First-principles data

1. glassy SiB₀.₄₈₄C₀.₁₂₉ (density 2.505 g/cm³): r²SCAN+rVV10 (remark: a learned potential made the glass; this method failed its lab check; its conductivities tend to be low) Allen-Feldman thermal conductivity (600 K) 0.877 W/(m K)